TiTaTeI7 (P2, no. 3) / HSE06 hybrid DFT / calculated Eg^dir 0.67 eV